First-principles data

* Sn$_2$RhY (space group Cmcm, #63): r²SCAN bulk modulus B 100 GPa
* TiHfBa$_2$N$_4$ (space group P4mm, #99): r²SCAN bulk modulus B 111 GPa
* Ta2Cr (space group I4/mmm): r²SCAN bulk modulus B 210 GPa
* SnK$_2$O$_3$ (space group Pnma, #62): r²SCAN bulk modulus B 52 GPa
* murdochite-type Ni6MnO8 (space group Fm-3m): r²SCAN+U bulk modulus B 185 GPa
* KNaHfGeO5 (space group P21): r²SCAN+rVV10 bulk modulus B 92 GPa
* PbHgSe (space group P3m1, #156): r²SCAN bulk modulus B 21 GPa
* Sn$_2$Ba$_2$Te (space group R$\bar{3}$m, #166): r²SCAN bulk modulus B 34 GPa